Computed values

| compound | space group | functional | gap slope with pressure [meV/GPa] | computed gap slope with log volume [eV] | hydrostatic bulk modulus [GPa] |
|---|---|---|---|---|---|
| Cl6Hg6P4Sn | No. 198 | r2SCAN | 93.7 | -4.32 | 46.1 |